First-principles data

compound, theory, remark, calculated Tauc optical gap [eV], refractive index at a wavelength of 633 nm
amorphous Mg36Al35Hf29 oxide, r2SCAN with HSE06's shift, a learned potential made the glass, 5.73, 1.825
amorphous Al65Na35 oxide, r2SCAN with HSE06's shift, a learned potential made the glass, 5.090, 1.578
amorphous Si93Sr7 oxynitride with 78% N, r2SCAN with HSE06's shift, a learned potential made the glass, 4.968, 1.922
melt-quenched amorphous Hf₂₁.₃Ba₁₅.₁La₂.₃O₆₁.₂, r2SCAN with HSE06's shift, a learned potential made the glass, 5.383, 1.938
melt-quenched amorphous Zr₁₆.₉Ti₇.₄Ga₅.₆Al₅.₃O₆₄.₉, r2SCAN with HSE06's shift, a learned potential made the glass, 4.354, 2.115
amorphous Si93Mg7 oxynitride with 82% N, r2SCAN with HSE06's shift, a learned potential made the glass, 4.600, 1.945
melt-quenched amorphous Si₂₉.₈Ca₅.₃O₆₄.₉, r2SCAN with HSE06's shift, a learned potential made the glass, 6.788, 1.508
melt-quenched amorphous Nb₁₄.₅Ti₁₁.₇Si₄.₆O₆₉.₁, r2SCAN with HSE06's shift, a learned potential made the glass, 4.206, 2.133